Sn2ZnBeP2As2 [P1] by PET-OMat-S (machine-learned potential) → frequency of the lowest Γ-point optical mode (negative values denote imaginary frequencies) 77.69 cm⁻¹
Pd2Pt [Cmcm] by PET-OMat-S (machine-learned potential) → frequency of the lowest Γ-point optical mode (negative values denote imaginary frequencies) 101.1 cm⁻¹
PoAlGaO4 [I-4m2] by PET-MAD-S 1.6 (machine-learned potential) → frequency of the lowest Γ-point optical mode (negative values denote imaginary frequencies) -77.77 cm⁻¹
PdSb2 [Pnnm], [010] axis strained uniaxially by -1.2% by r²SCAN → frequency of the lowest Γ-point optical mode (negative values denote imaginary frequencies) 74.40 cm⁻¹
Zn2SnSiAs4 [I-42m], +1.6% biaxial strain in the (001) plane, other dimensions held by PET-OMAD-S (machine-learned potential) → frequency of the lowest Γ-point optical mode (negative values denote imaginary frequencies) 69.10 cm⁻¹
NiPd2RuGe2 [P-4m2], [001] axis strained uniaxially by +0.5% by PET-OMat-S (machine-learned potential) → frequency of the lowest Γ-point optical mode (negative values denote imaginary frequencies) 69.52 cm⁻¹
InCrO2 [R-3m] by r²SCAN → frequency of the lowest Γ-point optical mode (negative values denote imaginary frequencies) 65.93 cm⁻¹
PbSi3CGe3 [Pmm2], +3.6% biaxial strain in (100), no Poisson relaxation by PET-MAD-S 1.6 (machine-learned potential) → frequency of the lowest Γ-point optical mode (negative values denote imaginary frequencies) 78.67 cm⁻¹